[r2SCAN] Ti7SiN8 (Fm-3m), dilute Al solute (remark: it replaces Si): dissolution enthalpy under solute-saturated conditions = -1.71 eV, volume change ΔV = 1.2 Å³ per solute atom